Computed values

With r²SCAN+rVV10, we obtain for NaCl-type CeN a cell volume V (Z = 4) of 129.4 Å³. Calculations on Ag2Au3Zn2 intermetallic (space group C2/m, #12) with r²SCAN yield a cell volume V (14 atoms) of 230.9 Å³ and a volume per atom of 16.49 Å³.